First-principles data

When ordered In0.6Ga0.4Bi (space group P4/mmm, #123) is calculated with DFT (r2SCAN), the cell volume V (10 atoms) is 280.2 Å³.
When Cs3Rb3H3BrCl2 (space group Cm) is calculated with DFT (PBEsol), the conventional cell volume (Z = 2) is 822.0 Å³.